Calculated properties

| crystal | symmetry | functional | result |
|---|---|---|---|
| intermetallic ScNbMn4 | P4/mmm | PET-OMat-S (machine-learned potential) | unit cell volume (Z = 1) 82.23 Å³ |
| CCl3F3Sn | C2/m | PET-MAD-S 1.6+D3(BJ) (machine-learned potential) | unit cell volume (32 atoms) 742.7 Å³ |